| Formula | Space group | Theory | Mean imaginary dielectric constant ε₂ due to interband transitions at wavelengths of 800 to 2500 nm |
|---|---|---|---|
| HoRhSi | Pnma | r2SCAN | 28 |
| TiMn2C | No. 129 | r2SCAN | 18 |
| Mo2SbS2 | P21/m | r2SCAN | 9.6 |
| YIrIn4 | Pmma | r2SCAN | 35 |
| Hf4Zn3Ga | No. 47 | r2SCAN | 39 |
| ZrTa3Ru4 | No. 47 | r2SCAN | 39 |
| Ti2CrGa | No. 123 | r2SCAN | 28 |
| MgRh2Sb | No. 139 | r2SCAN | 18 |
| Nb2Pd8Ge | Immm | r2SCAN | 31 |
| Ta2SnB | No. 194 | r2SCAN | 26 |
| Ba2Ca3Si7 | No. 189 | r2SCAN | 15 |
| BaZnGe | No. 194 | r2SCAN | 13 |